DFT results

PdAg$_2$P$_2$O$_7$ in C2/c, No. 15 by r2SCAN + spin-orbit coupling (remark: The undoped crystal's own electrons and holes change the coefficient by 10 μV/K or more up to 10¹⁸ per cm³ at 900 K, and the second set's often at heavier doping and lower temperature too. Those values hang on the gap, and on giving electrons and holes the same relaxation time. r2SCAN usually makes a gap too narrow. HSE06 gives these bands a gap of 3.13 eV) -> undoped conductivity over relaxation time (900 K) 0.00063 ×10¹⁸ per Ω m s